Simulation summary

1. Zr$_{2}$ZnAl in I4/mmm: r2SCAN meta-GGA ħω_p (intraband, unscreened) 4.14 eV, minimum unscreened plasma energy over polarizations 2.77 eV, first (lowest) plasmon energy 15.80 eV, plasmonic figure of merit −ε′/ε″ at 633 nm 0.03, total solar absorptance of an opaque surface 43 %, luminous transmittance of a 10 nm thick film 29 %
2. B2 zirconium cobalt: r2SCAN meta-GGA ħω_p (intraband, unscreened) 5.12 eV, first (lowest) plasmon energy 14.19 eV, total solar absorptance of an opaque surface 49 %, luminous transmittance of a 10 nm thick film 26 %, average interband ε₂ between 800 and 2500 nm 16